Computed values

- BeAlB in F-43m, no. 216, temperature: 300, grain: 20, mass of: Al, mass: 120.0: Boltzmann equation in r2SCAN+rVV10, with Al's mass set to 120 (remark: without scattering by electrons) Tr(κ_ph)/3 at room temperature from the phonon Boltzmann equation at the r2SCAN level, with one atomic species assigned a different mass 27.57 W/m·K, r2SCAN Boltzmann-transport lattice thermal conductivity κ_l along the best-conducting direction at room temperature after mass substitution on one element 27.57 W/m·K, lattice thermal conductivity along the least conductive direction at room temperature (BTE, r2SCAN, one element's atomic mass modified) 27.57 W/m·K, r2SCAN-BTE phonon thermal conductivity anisotropy factor (highest/lowest direction) at room temperature after changing the atomic mass of one element 1.00, orientationally averaged lattice thermal conductivity κ_l at room temperature with monoisotopic elements and mass substitution on one species (Peierls–Boltzmann equation, r2SCAN) 27.64 W/m·K, r2SCAN phonon thermal conductivity in the a direction at room temperature from Boltzmann transport theory with one element's mass artificially altered 27.57 W/m·K